Calculated properties

Ti4Te5 (C2/c) by r2SCAN+rVV10 (remark: the magnetic order is undecided) -> net moment 0.00 μB per formula unit
Ti₅NbZn₆ (Immm) by DFT-PBEsol (remark: doubtful; other calculations of this phase find no net moment) -> magnetic moment per formula unit 0.79 μB
ZrIrSn (P6̄2m) by DFT-r2SCAN -> net magnetic moment per formula unit 0.00 μB
Ti₃NbO₈ (P2/m) by r2SCAN+U -> net moment 0.53 μB per formula unit